Calculated properties

Ag1 In6 Sr2 [C2/m, #12] was studied in r²SCAN, where its unscreened intraband plasma energy equals 4.91 eV, its minimum unscreened plasma energy over polarizations equals 4.29 eV, its ħω of the lowest plasmon equals 11.02 eV, its plasmonic quality factor −ε1/ε2 at 633 nm equals 0.59, its solar absorptance αs (opaque) equals 31 % and its T_vis of a 10 nm film equals 22 %.